r2SCAN+D3(BJ) gives LaPb3 (Pm-3m) a DOS within ~0.2 eV of E_F of 0.629 states/eV per atom.

r²SCAN predicts that gamma-VH2 (-1.5% biaxial strain in (001), no Poisson relaxation) has a DOS within ~0.2 eV of E_F of 0.440 states/eV per atom, a mean magnitude of the group velocity on the Fermi surface of 3.654 10⁵ m/s, a direction-averaged ω_p of 5.275 eV, an in-plane Drude plasma frequency of 5.210 eV, a ħω_p,c of 5.401 eV and a product of resistivity and electron mean free path, averaged over directions of 6.966 10⁻¹⁶ Ω m².

GGA-PBEsol gives tetragonal WCu2Pt (P4/mmm) a DOS within ~0.2 eV of E_F of 1.190 states/eV per atom, a mean magnitude of the group velocity on the Fermi surface of 2.794 10⁵ m/s, a VRH shear modulus G of 35.83 GPa, a Young's modulus E in the Hill approximation of 102.1 GPa, a C11 of 308.3 GPa and a C12 of 243.1 GPa.

GGA-PBE predicts that orthorhombic SrSi (Cmcm) has a DOS within ~0.2 eV of E_F of 0.378 states/eV per atom and a mean magnitude of the group velocity on the Fermi surface of 3.862 10⁵ m/s.

PBE+D2 predicts that tetragonal RuCuNb2 (P4/mmm) has a DOS within ~0.2 eV of E_F of 0.791 states/eV per atom and a mean magnitude of the group velocity on the Fermi surface of 3.317 10⁵ m/s.

GGA-PBE gives LaH3 (Fm-3m) a DOS within ~0.2 eV of E_F of 0.022 states/eV per atom.

r²SCAN predicts that rhombohedral ordered Zr0.5Ti0.5N (R-3m) has a DOS within ~0.2 eV of E_F of 0.396 states/eV per atom and a mean magnitude of the group velocity on the Fermi surface of 6.730 10⁵ m/s.

GGA-PBE predicts that Hf2CuAl (I4/mmm) (on the lattice of Ti2CuAl) has a DOS within ~0.2 eV of E_F of 0.766 states/eV per atom and a mean magnitude of the group velocity on the Fermi surface of 4.845 10⁵ m/s.